At the DD-RSH-CAM level, a Si substitutional on P in NaP15 (P-1) (2i site at (0.34, 0.69, 0.93)) shows a donor level (0/+) above Ev of 0.62 eV, a donor ionization energy (0/+) of 1.57 eV, an acceptor ionization energy (-/0) of 1.03 eV and an acceptor level (-/0) below Ec of 1.16 eV. According to HSE06, antisite Ti on the Sn sublattice in ilmenite-type TiSnO3 (R-3) (remark: further charges may be stable) has a double donor level (+/2+) above Ev of 1.25 eV and a double donor level (+/2+) below Ec of 0.64 eV. According to HSE06, a Ge substitutional on B in β-boron trioxide (Cmc21) has a transition level (-/+) above Ev of 4.91 eV and a transition level (-/+) below Ec of 5.73 eV. At the HSE06 level, an Y substitutional on Ba in rock-salt barium sulphide shows a donor level (0/+) above Ev of 3.08 eV and a donor ionization energy (0/+) of 0.04 eV. According to HSE06, a Pb substitutional on Bi in Bi3InMo2O12 (C2/c) (Wyckoff 4e, x = 0, y = 0.16, z = 0.25) has a donor level (0/+) above Ev of 0.75 eV, a donor ionization energy (0/+) of 3.20 eV, an acceptor ionization energy (-/0) of 0.77 eV and an acceptor level (-/0) below Ec of 3.18 eV. At the r²SCAN with HSE06 band edges level, a Ge vacancy in Dy3CuGeSe7 (P63) (remark: further charges may be stable; 4f levels left out) shows a double donor level (+/2+) above Ev of 0.65 eV, a double donor level (+/2+) below Ec of 1.39 eV, a transition level (4-/2-) above Ev of 1.38 eV and a transition level (4-/2-) below Ec of 0.66 eV. According to r2SCAN, F on O's site next to N on O's site in rutile SnO2 (P42/mnm) (remark: F_O–N_O(+5) may not be converged; the host may rearrange around F_O–N_O(+5)) has a transition level (+/5+) above Ev of -0.49 eV. At the HSE06 level, a Li substitutional on Sr in BaSrMgSi2O7 (P21) (remark: further charges may be stable) shows an acceptor ionization energy (-/0) of 0.88 eV and an acceptor level (-/0) below Ec of 5.41 eV. At the HSE06 level, F on Se's site in In4Se3 (Pnnm) (site 4g at 0.34 0.42 0) shows a donor level (0/+) above Ev of 0.60 eV and a donor ionization energy (0/+) of 0.00 eV. At the r²SCAN with HSE06 band edges level, a H interstitial in yttrium oxytelluride (I4/mmm) shows a transition level (-/+) above Ev of 0.50 eV and a transition level (-/+) below Ec of 1.16 eV. According to r²SCAN with HSE06 band edges, a Fe substitutional on Hf in Hf2ON2 (P1) (Wyckoff site 1a, x = 0.04, y = 0.25, z = 0.78) (remark: further charges may be stable) has a donor level (0/+) above Ev of 0.47 eV, a donor ionization energy (0/+) of 2.69 eV, an acceptor ionization energy (-/0) of 1.10 eV, an acceptor level (-/0) below Ec of 2.06 eV, a double acceptor level (2-/-) above Ev of 1.87 eV and a double acceptor level (2-/-) below Ec of 1.29 eV. At the r²SCAN+rVV10 with HSE06 band edges level, Mn on Sc's site in Rb2YScTe4 (P2/m) shows an acceptor ionization energy (-/0) of 0.41 eV and an acceptor level (-/0) below Ec of 1.35 eV. At the r²SCAN+rVV10 with HSE06 band edges level, N on Te's site in Sr3TeS2 (Immm) shows a donor level (0/+) above Ev of 0.23 eV, a donor ionization energy (0/+) of 2.41 eV, an acceptor ionization energy (-/0) of 1.14 eV and an acceptor level (-/0) below Ec of 1.51 eV. At the r²SCAN+rVV10 with HSE06 band edges level, a Sn substitutional on Sb in Ge3Sb2O9 (P63/m) shows a donor level (0/+) above Ev of 1.03 eV, a donor ionization energy (0/+) of 3.44 eV, an acceptor ionization energy (-/0) of 1.81 eV and an acceptor level (-/0) below Ec of 2.66 eV. At the HSE06 level, Ge vacancy in GeAs2O4 (P21/c) shows a transition level (2-/0) above Ev of 1.69 eV and a transition level (2-/0) below Ec of 2.29 eV. According to r²SCAN with HSE06 band edges, a C substitutional on O in rock-salt barium monoxide (Fm-3m) (remark: further charges may be stable) has a transition level (0/4+) above Ev of 2.06 eV, a transition level (0/4+) below Ec of 1.26 eV, an acceptor ionization energy (-/0) of 2.77 eV and an acceptor level (-/0) below Ec of 0.56 eV. At the HSE06 level, a Ru interstitial in melt-quenched amorphous HfO2 (arithmetic mean over sites) (remark: this method failed its lab check; a learned potential made the glass) shows a transition level (3+/4+) above Ev of 1.32 eV, a transition level (3+/4+) below Ec of 4.30 eV, a triple donor level (2+/3+) above Ev of 2.03 eV, a triple donor level (2+/3+) below Ec of 3.58 eV, a double donor level (+/2+) above Ev of 3.22 eV and a double donor level (+/2+) below Ec of 2.40 eV. At the HSE06 level, a pair made of an As vacancy and a Si substitutional on Ga in zinc-blende gallium(III) arsenide (F-43m) (remark: Si_Ga–v_As can rearrange into a lower defect) shows a transition level (0/2+) above Ev of 0.53 eV and a transition level (0/2+) below Ec of 0.82 eV. According to r²SCAN with HSE06 band edges, a Cl substitutional on O in beta-strontium aluminate (P63) (Wyckoff 6c, x = 0.21, y = 0.42, z = 0.82) has a transition level (-/+) above Ev of 4.81 eV and a transition level (-/+) below Ec of 1.02 eV. According to r²SCAN+rVV10 with HSE06 band edges, N on Te's site in Cu2MgSnTe4 (I-42m) has an acceptor ionization energy (-/0) of 0.06 eV and an acceptor level (-/0) below Ec of 0.88 eV. At the PBE0 level, a Zr vacancy in ordered Hf0.5Zr0.5O2 (Pc) (atomically ordered alloy) (remark: the host may rearrange around v_Zr(-1); v_Zr can rearrange into a lower defect) shows a double acceptor level (2-/-) above Ev of 2.23 eV. According to HSE06, a H interstitial in Sr3P4 (Fdd2) has a transition level (-/+) above Ev of 0.90 eV and a transition level (-/+) below Ec of 0.59 eV. According to r²SCAN+rVV10 with HSE06 band edges, a S vacancy in MgCd2Se2S (Cmc21) (remark: further charges may be stable) has a transition level (0/2+) above Ev of 1.11 eV and a transition level (0/2+) below Ec of 1.35 eV. At the r²SCAN with HSE06 band edges level, a Ti substitutional on Ta in hexagonal perovskite Ba5Ta4O15 (Wyckoff position 2d (1/3, 2/3, 0.9)) shows a double acceptor level (2-/-) above Ev of 4.04 eV and a double acceptor level (2-/-) below Ec of 0.49 eV.